Calculated properties

crystal, space group, system, functional, result, measured
CaWO₄, "I4₁/amd, No. 141", -, r2SCAN, ΔE_hull 55 meV atom⁻¹; crystal binding energy relative to isolated atoms 6.39 eV atom⁻¹; density 5.30 g/cm^3; E_form (SOC) -2.813 eV atom⁻¹, "CaWO4 (I41/a): formation enthalpy -1645.2 kJ/mol, or -2.8418 eV/atom (single crystal, 298 K); CaWO4 (scheelite, I41/a): density 6.1 g/cm³ (synthetic)"
HfZr₂Al₁₂C₁₂, "P3̄m1, No. 164", -, r2SCAN, density 4.33 g/cm^3; energy relative to competing phases 14 meV atom⁻¹; crystal binding energy relative to isolated atoms 6.04 eV atom⁻¹; density of states at the Fermi level 0.11 per eV per atom, -
TiVMnFe, "F4̄3m, No. 216", -, r2SCAN, DOS(EF) 0.59 per eV per atom, -
La6O8Se, R-3, -, r2SCAN, "bulk/shear modulus ratio 1.33; speed of longitudinal sound waves 4.25 km/s; transverse wave speed cT 2.61 km/s; average sound speed v_avg 2.88 km/s; Debye temperature TD 325 K; κph,min 0.76 W/(m·K)", -
Mg₂InGa₂, "P4/mbm, No. 127", "(100) surface, top layer a half layer of In, then Ga", r2SCAN, outward relaxation of surface In atoms relative to the slab center -0.17 Å, -
AgCrRh2, P4/mmm, on the lattice of MgCrRh2, r²SCAN-L, net magnetization 0.49 Bohr magnetons per atom, -
AlTeSe₄, "P2/m, No. 10", -, r²SCAN+rVV10, aluminum 3p occupation number per atom 1.8; tellurium 5s occupation number per atom 1.8; DOS-weighted average of E − EF over occupied Te 5s states -12.04 eV; tellurium 5p occupation number per atom 3.2; selenium 4p occupation number per atom 4.4; DOS-weighted average of E − EF over occupied Se 4p states -2.44 eV, -
Sc₄C₂ON, "I4̄m2, No. 119", -, r2SCAN, ρλ product along the least favorable axis 20.5 ×10⁻¹⁶ Ω m², -